First-principles data

Within r2SCAN meta-GGA, ScRuSi [Pnma] is found to have an ε1 at 633 nm of 5.8 and an ε″(633 nm) of 20. Within r2SCAN meta-GGA, BaRh₂InGa [P4/nmm] is found to have an ε1 at 633 nm of -4.8 and an ε″(633 nm) of 17. Within r2SCAN meta-GGA, MnCoRuSn [F4̄3m] is found to have an ε1 at 633 nm of 10 and an ε″(633 nm) of 23. TiCo₆P₄ [P6̄m2] was studied in r2SCAN meta-GGA, where its ε1 at 633 nm equals 11 and its ε″(633 nm) equals 27. Within r2SCAN meta-GGA, LaMgCuGe₂ [I4̄m2] is found to have an ε1 at 633 nm of 9.1 and an ε″(633 nm) of 19. V3Al2N [P4132] was studied in r2SCAN meta-GGA, where its ε1 at 633 nm equals 2.9 and its ε″(633 nm) equals 17. PtCu₂Au [Pmmm] was studied in r2SCAN meta-GGA, where its ε1 at 633 nm equals -9.9 and its ε″(633 nm) equals 22. HfPd6In5 [Cmmm] was studied in r2SCAN meta-GGA, where its ε1 at 633 nm equals -3.2 and its ε″(633 nm) equals 16. Within r2SCAN meta-GGA, Ba₂Pd₃Ga [Cmcm] is found to have an ε1 at 633 nm of 2.3 and an ε″(633 nm) of 15. Within r2SCAN+rVV10, La₂AuN [Pnma] is found to have an ε1 at 633 nm of 0.18 and an ε″(633 nm) of 5.8. Pd8Sn2Bi [C2/m] was studied in r2SCAN meta-GGA, where its ε1 at 633 nm equals -4.9 and its ε″(633 nm) equals 15. Y₂Cu₄ZnGe₃ [P4̄m2] was studied in r2SCAN meta-GGA, where its ε1 at 633 nm equals -0.04 and its ε″(633 nm) equals 12. Ni₇ZnP₂ [I4/mmm] was studied in r2SCAN meta-GGA, where its ε1 at 633 nm equals -5.4 and its ε″(633 nm) equals 19. Within r2SCAN+rVV10, La₃SbS₂ [Immm] is found to have an ε1 at 633 nm of 3.9 and an ε″(633 nm) of 3.8. Within r2SCAN meta-GGA, BaSr₂Au₉ [R3̄m] is found to have an ε1 at 633 nm of -11 and an ε″(633 nm) of 9.5. Within r2SCAN meta-GGA, ordered Mg₃In₀.₇₅Ga₀.₂₅ [P4/mmm] is found to have an ε1 at 633 nm of -28 and an ε″(633 nm) of 17. La₃Ni₈Cu [R3m] was studied in r2SCAN meta-GGA, where its ε1 at 633 nm equals 0.62 and its ε″(633 nm) equals 23. InSbS₂ [R3̄m] was studied in r2SCAN+rVV10, where its ε1 at 633 nm equals 8.8 and its ε″(633 nm) equals 9.1. Within r2SCAN meta-GGA, Sc₂ZnIn [Fm3̄m] is found to have an ε1 at 633 nm of 0.12 and an ε″(633 nm) of 22. Within r2SCAN meta-GGA, LaRh2Ga2 [P4/nmm] is found to have an ε1 at 633 nm of 0.71 and an ε″(633 nm) of 19. CaPdGe [P6̄2m] was studied in r2SCAN meta-GGA, where its ε1 at 633 nm equals -3.4 and its ε″(633 nm) equals 19. Within r2SCAN meta-GGA, Ba₂MgPt₂ [Immm] is found to have an ε1 at 633 nm of -3.2 and an ε″(633 nm) of 11. IrPdGe₂ [P2₁/m] was studied in r2SCAN meta-GGA, where its ε1 at 633 nm equals 7.3 and its ε″(633 nm) equals 15. LaNiIn [C2/m] was studied in r2SCAN meta-GGA, where its ε1 at 633 nm equals 1.2 and its ε″(633 nm) equals 19. LaNiAgSn₂ [P4/nmm] was studied in r2SCAN meta-GGA, where its ε1 at 633 nm equals 1.4 and its ε″(633 nm) equals 15. MoCrCo₂ [P4/mmm] was studied in r2SCAN meta-GGA, where its ε1 at 633 nm equals 1.2 and its ε″(633 nm) equals 38. Ca2RhPt3Sn4 [P-4m2] was studied in r2SCAN meta-GGA, where its ε1 at 633 nm equals -11 and its ε″(633 nm) equals 16. HfZn₂Ga₂ [Cmcm] was studied in r2SCAN meta-GGA, where its ε1 at 633 nm equals 2.3 and its ε″(633 nm) equals 24. Sr3Ga2GeSi [Imm2] was studied in r2SCAN meta-GGA, where its ε1 at 633 nm equals 11 and its ε″(633 nm) equals 13. Within r2SCAN+rVV10, Ba₅La₃Se₈ [R3̄m] is found to have an ε1 at 633 nm of 1.9 and an ε″(633 nm) of 1.1. Within r2SCAN+rVV10, Sc₆Bi₅Sb [C2/m] is found to have an ε1 at 633 nm of 9.0 and an ε″(633 nm) of 18. Within r2SCAN meta-GGA, La2Ni2Zn [Immm] is found to have an ε1 at 633 nm of 0.06 and an ε″(633 nm) of 23.